| compound | case | method | calculated energy gap [eV] | lab value |
|---|---|---|---|---|
| B1 barium monosulfide | under biaxial strain of +2.4% in the (001) plane | DFT (PBE) | 2.21 | unstrained BaS (NaCl type, Fm-3m): band gap 3.81 eV (single crystal, 2 K, indirect, X conduction band to Γ valence band) |
| brookite (titanium(IV) oxide) | - | PBE0 | 4.62 | band gap 3.2 eV (brookite, direct) |